1. Na4DyPu3S8 (space group R-3m): DFT (r2SCAN) ΔEf -2.0 eV atom⁻¹
2. MgIr2Zn (space group C2/m): DFT (r2SCAN) imaginary dielectric function ε2 (interband only) at 0.5 eV 28, imaginary dielectric function ε2 (interband only) at 0.75 eV 33, imaginary dielectric function ε2 (interband only) at 1 eV 27, imaginary dielectric function ε2 (interband only) at 1.25 eV 20, imaginary dielectric function ε2 (interband only) at 1.5 eV 20, imaginary dielectric function ε2 (interband only) at 2 eV 25
3. Sr2CaSbO6 (space group P21/c): DFT (r2SCAN) bulk modulus 114 GPa
4. ErGa2 (space group P6/mmm): DFT (r2SCAN) electronic DOS at the Fermi energy 0.34 per eV per atom
5. CaMg3Ag4 (space group P4/mmm): DFT (r2SCAN) unscreened free-carrier plasma energy ħω_p 7.01 eV, lowest plasmon energy 8.01 eV, Q_LSP (−ε′/ε″) at 633 nm 2.3, absorptance averaged over the solar spectrum in the opaque limit 15 %, visible light transmission (VLT) through a 10 nm film 36 %, hyperbolic window width 0.00 eV
6. Hf2ZrIrCu2Al3 (space group Amm2): DFT (r2SCAN) G-modulus 76.1 GPa, elastic modulus (E) 195 GPa, lateral contraction ratio ν 0.28, crystallographic density Dx 9.44 g/cm^3, hydrostatic bulk modulus 150 GPa, elastic anisotropy index Aᵁ 0.61
7. YPdPtSn (space group F-43m), 119Sn Mössbauer spectroscopy: DFT (r2SCAN) isomer shift at Sn nuclei (CaSnO3 or SnO2 standard) 1.60 mm/s, quadrupole splitting ΔEQ of Sn 0.00 mm/s
8. LuScO3 (space group P63/mmc), (11-20) surface, thickness t = 5.3 Å: hybrid DFT (HSE06) surface electron affinity χ 1.6 eV
9. Y3ONS2 (space group C2/m): DFT (r2SCAN) electron effective mass 1.10 m_0
10. ZrCrGe (space group Pnma): DFT (r2SCAN) bulk modulus 122 GPa
11. U2PtC2 (space group I4/mmm): DFT (r2SCAN) DOS at EF with SOC 0.87 per eV per atom
12. KTl3In2Br6 (space group C2/m): r2SCAN+rVV10 V/N 36 Å³ per atom
13. NaVO2F2 (space group P21): DFT (r2SCAN) (remark: signs depend on the cell's orientation) piezoelectric strain tensor component d34 6.2 pC/N, piezoelectric strain tensor component d36 -0.2 pC/N
14. Sn2S3 (space group P21/m), electrons: r2SCAN+SOC (remark: The undoped crystal's own electrons and holes change the coefficient by 10 μV/K or more up to 10¹⁸ per cm³ at 600 K and up to 10¹⁹ at 900 K, and the second set's often at heavier doping and lower temperature too. Those values hang on the gap, and on giving electrons and holes the same relaxation time. r2SCAN usually makes a gap too narrow. HSE06 gives these bands a gap of 0.95 eV) (PF/τ)_max (300 K, abs(S) ≥ 100 μV/K) 11 ×10¹⁰ W/(m K² s)
15. Pm-3m YPd3(111) on C2/c Ta2O5(100): r2SCAN+rVV10 (remark: this method failed a lab check: work of separation) work of interfacial separation 1.39 J/m^2
16. Hf2Cu2Ga (space group P4/mbm), Li substituting for Ga, 1 in 6: hybrid DFT (HSE06) DOS near EF (about ±0.4 eV) 0.481 states/eV per atom